DFT results

When Al4Sb2SeTe2 in Cmc21, orthorhombic is calculated with r2SCAN+rVV10, the cell volume V (36 atoms) is 1083 Å³.
When Ca4Mg in I4/m is calculated with DFT-PBEsol, the cell volume V (10 atoms) is 367.6 Å³.
When CsHg2GaSe4 in I222 is calculated with DFT-HSE06, the cell volume V (16 atoms) is 547.5 Å³.
When CuBiSe2 in R3m is calculated with r2SCAN+SOC, the cell volume V (hexagonal axes, Z = 3) is 334.4 Å³.
We ran DFT-HSE06 on antifluorite lithium sulfide in Fm-3m, cubic and found that its cell volume V (12 atoms) is 182.8 Å³.
We ran r2SCAN+rVV10 on Br2CaClTl in Amm2, orthorhombic and found that its cell volume V is 340.5 Å³, its number of atoms in the cell is 10 and its volume per atom is 34.05 Å³.
When VSb2 in I4/mcm is calculated with MACE-MPA-0 (machine-learned potential), the cell volume V is 243.4 Å³ and the number of atoms in the cell is 12.
When D019 AlZr3 is calculated with DFT-r2SCAN, the cell volume V is 168.7 Å³ and the number of formula units Z is 2.
When Ba3NdRu2O9 in P63/mmc is calculated with DFT-r2SCAN, the cell volume V is 457.2 Å³ and the number of atoms in the cell is 30.
When GeSiS4 in I-4 is calculated with DFT-r2SCAN, the cell volume V is 279.4 Å³ and the number of atoms in the cell is 12.
We ran DFT-r2SCAN on Mo6NaSe8 in R-3, rhombohedral and found that its cell volume V (hexagonal axes) is 963.9 Å³ and its number of formula units Z is 3.
When PbLa2Se3 in P-3m1 is calculated with DFT-PBEsol, the cell volume V (6 atoms) is 167.5 Å³.
We ran PET-OMat-S (machine-learned potential) on Hg3MgSeTe3 in Amm2, orthorhombic and found that its cell volume V is 555.8 Å³ and its number of formula units Z is 2.
When AgCuO4Pd in Imma, orthorhombic is calculated with MACE-MPA-0 (machine-learned potential), the cell volume V is 347.4 Å³ and the number of atoms in the cell is 28.
When InPd3 in Immm, orthorhombic is calculated with r2SCAN-L, the cell volume V is 130.9 Å³ and the number of atoms in the cell is 8.
We ran optPBE-vdW on CTiW in P31m, trigonal and found that its cell volume V (Z = 3) is 114.6 Å³.
When HgIn4Sb4Se in R3m, rhombohedral is calculated with GAM, the cell volume V (hexagonal axes, 30 atoms) is 1127 Å³.
When matlockite-type calcium hydride chloride is calculated with DFT-HSE06, the cell volume V (6 atoms) is 101.3 Å³.
We ran HISS on BMnW in P4/mbm, tetragonal (remark: doubtful) and found that its cell volume V (Z = 4) is 147.4 Å³ and its volume per atom is 12.28 Å³.
When Pt2Ag3 in I4/mmm is calculated with DFT-r2SCAN, the cell volume V is 163.1 Å³ and the number of atoms in the cell is 10.
We ran r2SCAN-L on boron antimonide in P63mc, hexagonal and found that its cell volume V (4 atoms) is 72.40 Å³ and its volume per atom is 18.10 Å³.
When HfMoB4 in P6/mmm is calculated with PET-OMAD-S (machine-learned potential), the cell volume V is 54.69 Å³ and the number of formula units Z is 1.
When Sn2TaTi3 in P-3m1, trigonal is calculated with DFT-HSE06, the cell volume V (Z = 1) is 107.7 Å³.
When BaCuSn3 in I4mm, tetragonal is calculated with PET-MAD-S 1.6 (machine-learned potential), the cell volume V is 268.0 Å³ and the number of atoms in the cell is 10.